Simulation summary

Compound; Symmetry; Functional; Remark; Result; measured
Ga3Au4Sr2Ge; P-4m2; r²SCAN; -; "distance to the convex hull 9 meV per atom; crystal binding energy relative to isolated atoms 3.57 eV/atom; D(E_F) 0.38 per eV per atom; bare electronic specific heat coefficient γ 8.9 mJ/(mol K²); D_calc 9.64 g/cm^3; formation energy E_f calculated with spin–orbit coupling (SOC) -0.623 eV/atom"; -
W3Ta2; P4/mmm; r²SCAN; -; "distance to the convex hull 16 meV per atom; crystal binding energy relative to isolated atoms 8.06 eV/atom; D(E_F) 0.52 per eV per atom; bare electronic specific heat coefficient γ 6.15 mJ/(mol K²); D_calc 18.29 g/cm^3; formation energy E_f calculated with spin–orbit coupling (SOC) -0.099 eV/atom"; Ta0.40W0.60 (alloy, A2 (bcc), Im-3m): Sommerfeld coefficient 1.63 mJ/(mol K²) (low-temperature calorimetry)
Cu2Sr2Ba; P4/mbm; r²SCAN; -; "distance to the convex hull 102 meV per atom; crystal binding energy relative to isolated atoms 2.64 eV/atom; D(E_F) 0.58 per eV per atom; bare electronic specific heat coefficient γ 6.80 mJ/(mol K²); D_calc 4.41 g/cm^3"; -
Ca2LaCu4Si4; Immm; r²SCAN; -; "distance to the convex hull 16 meV per atom; crystal binding energy relative to isolated atoms 4.35 eV/atom; D(E_F) 0.41 per eV per atom; bare electronic specific heat coefficient γ 10.7 mJ/(mol K²); D_calc 4.76 g/cm^3"; -
SrZn2GeSi; I4mm; r²SCAN; -; "distance to the convex hull 11 meV per atom; crystal binding energy relative to isolated atoms 3.05 eV/atom; D(E_F) 0.15 per eV per atom; bare electronic specific heat coefficient γ 1.75 mJ/(mol K²); D_calc 5.40 g/cm^3"; -
TbIrSi3; I4mm; r²SCAN; 4f levels left out; "distance to the convex hull 0.0 meV per atom; D(E_F) 0.25 per eV per atom; bare electronic specific heat coefficient γ 2.95 mJ/(mol K²); D_calc 8.48 g/cm^3; formation energy E_f calculated with spin–orbit coupling (SOC) -0.837 eV/atom"; -
In2Rh2La; P4/nmm; r²SCAN; -; "distance to the convex hull 83 meV per atom; crystal binding energy relative to isolated atoms 4.56 eV/atom; D(E_F) 0.50 per eV per atom; bare electronic specific heat coefficient γ 5.95 mJ/(mol K²); D_calc 8.63 g/cm^3"; -
CaP5; P2_1/m; r²SCAN; -; "distance to the convex hull 61 meV per atom; crystal binding energy relative to isolated atoms 3.62 eV/atom; D(E_F) 0.28 per eV per atom; bare electronic specific heat coefficient γ 3.96 mJ/(mol K²); D_calc 2.61 g/cm^3"; -
RhMn2Hf3; P4/mmm; r²SCAN; -; "distance to the convex hull 77 meV per atom; crystal binding energy relative to isolated atoms 5.50 eV/atom; D(E_F) 0.65 per eV per atom; bare electronic specific heat coefficient γ 9.18 mJ/(mol K²); D_calc 12.87 g/cm^3; formation energy E_f calculated with spin–orbit coupling (SOC) -0.349 eV/atom"; -
Al2GaNi5; Cmmm; r²SCAN; -; "distance to the convex hull 0.0 meV per atom; crystal binding energy relative to isolated atoms 4.66 eV/atom; D(E_F) 0.48 per eV per atom; bare electronic specific heat coefficient γ 9.12 mJ/(mol K²); D_calc 7.61 g/cm^3"; -
PaAc2CeN4; P2/m; r²SCAN; -; "distance to the convex hull 5 meV per atom; crystal binding energy relative to isolated atoms 6.13 eV/atom; D(E_F) 0.42 per eV per atom; bare electronic specific heat coefficient γ 7.92 mJ/(mol K²); D_calc 10.21 g/cm^3; formation energy E_f calculated with spin–orbit coupling (SOC) -1.573 eV/atom"; -
CaCo2C2; I4/mmm; r²SCAN; -; "distance to the convex hull 105 meV per atom; crystal binding energy relative to isolated atoms 5.39 eV/atom; D(E_F) 0.22 per eV per atom; bare electronic specific heat coefficient γ 2.60 mJ/(mol K²); D_calc 5.33 g/cm^3"; -
InSc3O; Pmmm; r²SCAN; -; "distance to the convex hull 71 meV per atom; crystal binding energy relative to isolated atoms 5.00 eV/atom; D(E_F) 0.58 per eV per atom; bare electronic specific heat coefficient γ 6.80 mJ/(mol K²); D_calc 4.90 g/cm^3"; -
BiSrSb; P2_1/m; r2SCAN+rVV10; -; "distance to the convex hull 4 meV per atom; crystal binding energy relative to isolated atoms 3.21 eV/atom; D(E_F) 0.16 per eV per atom; bare electronic specific heat coefficient γ 1.17 mJ/(mol K²); D_calc 7.09 g/cm^3; formation energy E_f calculated with spin–orbit coupling (SOC) -0.778 eV/atom"; -
InLa2Te; Pmmm; r2SCAN+rVV10; -; "distance to the convex hull 102 meV per atom; crystal binding energy relative to isolated atoms 4.56 eV/atom; D(E_F) 0.69 per eV per atom; bare electronic specific heat coefficient γ 6.48 mJ/(mol K²); D_calc 6.28 g/cm^3; formation energy E_f calculated with spin–orbit coupling (SOC) -1.158 eV/atom"; -
AgCu3; C2/m; r²SCAN; -; "distance to the convex hull 90 meV per atom; crystal binding energy relative to isolated atoms 3.55 eV/atom; D(E_F) 0.27 per eV per atom; bare electronic specific heat coefficient γ 2.56 mJ/(mol K²); D_calc 9.55 g/cm^3"; -
In2Pt3NiLa2; P3m1; r²SCAN; -; "distance to the convex hull 76 meV per atom; crystal binding energy relative to isolated atoms 5.15 eV/atom; D(E_F) 0.49 per eV per atom; bare electronic specific heat coefficient γ 9.28 mJ/(mol K²); D_calc 10.98 g/cm^3; formation energy E_f calculated with spin–orbit coupling (SOC) -0.833 eV/atom"; -
Nb2ZrSi; Cmcm; r²SCAN; -; "distance to the convex hull 96 meV per atom; crystal binding energy relative to isolated atoms 6.32 eV/atom; D(E_F) 0.76 per eV per atom; bare electronic specific heat coefficient γ 7.20 mJ/(mol K²); D_calc 6.90 g/cm^3"; -
GaPd8V2; C2/m; r²SCAN; -; "distance to the convex hull 50 meV per atom; crystal binding energy relative to isolated atoms 4.42 eV/atom; D(E_F) 0.74 per eV per atom; bare electronic specific heat coefficient γ 19.1 mJ/(mol K²); D_calc 10.54 g/cm^3"; -
CuIrCa2; Amm2; r²SCAN; -; "distance to the convex hull 74 meV per atom; crystal binding energy relative to isolated atoms 4.04 eV/atom; D(E_F) 0.37 per eV per atom; bare electronic specific heat coefficient γ 3.48 mJ/(mol K²); D_calc 6.12 g/cm^3; formation energy E_f calculated with spin–orbit coupling (SOC) -0.230 eV/atom"; -
GaCoV; P-62m; r²SCAN; -; "distance to the convex hull 94 meV per atom; crystal binding energy relative to isolated atoms 4.30 eV/atom; D(E_F) 0.40 per eV per atom; bare electronic specific heat coefficient γ 2.82 mJ/(mol K²); D_calc 8.08 g/cm^3"; -
Bi5VZr10; I422; r²SCAN; -; "distance to the convex hull 0.0 meV per atom; crystal binding energy relative to isolated atoms 4.96 eV/atom; D(E_F) 0.60 per eV per atom; bare electronic specific heat coefficient γ 22.6 mJ/(mol K²); D_calc 9.06 g/cm^3; formation energy E_f calculated with spin–orbit coupling (SOC) -0.369 eV/atom"; -
Zn3CuHf4; P4/mmm; r²SCAN; -; "distance to the convex hull 43 meV per atom; crystal binding energy relative to isolated atoms 4.41 eV/atom; D(E_F) 0.62 per eV per atom; bare electronic specific heat coefficient γ 11.76 mJ/(mol K²); D_calc 11.59 g/cm^3; formation energy E_f calculated with spin–orbit coupling (SOC) -0.192 eV/atom"; -
Pt2Sc7S2; Imm2; r²SCAN; -; "distance to the convex hull 33 meV per atom; crystal binding energy relative to isolated atoms 5.44 eV/atom; D(E_F) 0.74 per eV per atom; bare electronic specific heat coefficient γ 19.1 mJ/(mol K²); D_calc 5.89 g/cm^3; formation energy E_f calculated with spin–orbit coupling (SOC) -1.312 eV/atom"; -
CrMoB2; I-4m2; r²SCAN; -; "distance to the convex hull 16 meV per atom; crystal binding energy relative to isolated atoms 5.83 eV/atom; D(E_F) 0.30 per eV per atom; bare electronic specific heat coefficient γ 2.84 mJ/(mol K²); D_calc 7.45 g/cm^3"; -
RuNi2W; P4/mmm; r²SCAN; -; "distance to the convex hull 53 meV per atom; crystal binding energy relative to isolated atoms 5.90 eV/atom; D(E_F) 0.63 per eV per atom; bare electronic specific heat coefficient γ 5.88 mJ/(mol K²); D_calc 13.38 g/cm^3; formation energy E_f calculated with spin–orbit coupling (SOC) -0.004 eV/atom"; -
Ta2Se3; C2/m; r2SCAN+rVV10; -; "distance to the convex hull 18 meV per atom; crystal binding energy relative to isolated atoms 5.82 eV/atom; D(E_F) 0.16 per eV per atom; bare electronic specific heat coefficient γ 1.85 mJ/(mol K²); D_calc 8.95 g/cm^3; formation energy E_f calculated with spin–orbit coupling (SOC) -0.859 eV/atom"; Ta2Se3 (Mo2S3 type, P21/m): density 10.04 g/cm³ (X-ray density, X-ray diffraction)
Hf2V3Fe; R-3m; r²SCAN; -; "distance to the convex hull 0.0 meV per atom; crystal binding energy relative to isolated atoms 5.33 eV/atom; D(E_F) 0.95 per eV per atom; bare electronic specific heat coefficient γ 13.44 mJ/(mol K²); D_calc 9.99 g/cm^3; formation energy E_f calculated with spin–orbit coupling (SOC) -0.104 eV/atom"; -
TaMo8; I4/mmm; r²SCAN; -; "distance to the convex hull 3 meV per atom; crystal binding energy relative to isolated atoms 5.95 eV/atom; D(E_F) 0.44 per eV per atom; bare electronic specific heat coefficient γ 9.45 mJ/(mol K²); D_calc 11.02 g/cm^3; formation energy E_f calculated with spin–orbit coupling (SOC) -0.063 eV/atom"; -
PtAu2Sn2Ge2; C2/m; r²SCAN; -; "distance to the convex hull 58 meV per atom; crystal binding energy relative to isolated atoms 3.99 eV/atom; D(E_F) 0.32 per eV per atom; bare electronic specific heat coefficient γ 5.25 mJ/(mol K²); D_calc 11.13 g/cm^3; formation energy E_f calculated with spin–orbit coupling (SOC) -0.161 eV/atom"; -
ordered Sr0.5Ca0.5Pd; P4/mmm; r²SCAN; -; "distance to the convex hull 67 meV per atom; crystal binding energy relative to isolated atoms 3.59 eV/atom; D(E_F) 0.34 per eV per atom; bare electronic specific heat coefficient γ 1.62 mJ/(mol K²); D_calc 6.03 g/cm^3"; -
Al2La8Si; C2/m; r²SCAN; -; "distance to the convex hull 47 meV per atom; crystal binding energy relative to isolated atoms 4.24 eV/atom; D(E_F) 0.83 per eV per atom; bare electronic specific heat coefficient γ 21.6 mJ/(mol K²); D_calc 5.81 g/cm^3"; -